First-principles data

Compound, Symmetry, Method, Colour CIELAB (L*), Colour CIELAB (a*), Colour CIELAB (b*), Colour CIELAB (C*)
LaPdZnAl2, Imm2, r²SCAN, 79, 3, 2, 4
tetragonal La2ScMg5, I4/mmm, r²SCAN, 84, -3, 2, 4
tetragonal Y2PdPt4Si3, P-4m2, r²SCAN, 74, 1, 6, 6
Rh2Zn5, Pbam, r²SCAN, 76, 1, 13, 13
Tl2BiSbSe4, Imma, r2SCAN+rVV10, 81, -2, -5, 6
tetragonal Sc2PtAg, P4/mmm, r²SCAN, 71, 9, 26, 28
orthorhombic AcRu2B2, Fddd, r²SCAN, 76, -2, 1, 2
tetragonal La2Pt4GaSb3, P-4m2, r²SCAN, 74, 0.00, 3, 3